Computed values

- arsenopyrite-type RuSbS, bromine replacing sulfur (BrS), in the growth that favours it most: r2SCAN with HSE06 band edges formation energy with Fermi level at valence band top (charge +1) 0.92 eV, formation energy with Fermi level at valence band top (charge 0) 1.89 eV, formation energy with Fermi level at valence band top (charge -1) 3.08 eV
- CuPdSbS3 (space group P2_12_12_1), vanadium replacing copper, in the growth that favours it most: r2SCAN with HSE06 band edges (remark: further charges may be stable) formation energy with Fermi level at valence band top (charge +2) 0.30 eV, formation energy with Fermi level at valence band top (charge +1) 1.06 eV, formation energy with Fermi level at valence band top (charge 0) 2.33 eV
- Sr3Te2S (space group I4/mmm), native strontium interstitial (Sr_i), in the growth that favours it most: r2SCAN+rVV10 with HSE06 band edges (remark: further charges may be stable) formation energy with Fermi level at valence band top (charge +2) -2.10 eV
- SnSiSe3 (space group P21/c), In on Sn's site, in the growth that favours it most: r2SCAN+rVV10 with HSE06 band edges formation energy with Fermi level at valence band top (charge +1) 0.31 eV, formation energy with Fermi level at valence band top (charge 0) 0.88 eV, formation energy with Fermi level at valence band top (charge -1) 1.76 eV